Calculated properties

Tl2VCl3F (Immm) was studied in r²SCAN+U+rVV10, where its average volume per atom equals 23.9 Å³ per atom.

Within r²SCAN+rVV10, KNiNpSe₃ (P2₁/m, monoclinic) is found to have an average volume per atom of 27.4 Å³ per atom.

Within GGA-PBEsol, NiAgCu₃ (Cm, monoclinic) is found to have an average volume per atom of 12.3 Å³ per atom.

Within PET-MAD-S 1.6 (machine-learned potential), Ge₄SiC (P3m1, trigonal) is found to have an average volume per atom of 18.3 Å³ per atom.

Within r²SCAN, Pd₁₄CuIn (Amm2, orthorhombic) is found to have an average volume per atom of 15.0 Å³ per atom.

Within r²SCAN+rVV10, Sc₂Sn₃Cl₁₂ (Pm, monoclinic) is found to have an average volume per atom of 28.3 Å³ per atom.

Within r²SCAN+rVV10, Co₂BPSe₆ (P1̄, triclinic) is found to have an average volume per atom of 18.8 Å³ per atom.

Within r²SCAN, GaAlBNAs₂ (Cm, monoclinic) is found to have an average volume per atom of 15.8 Å³ per atom.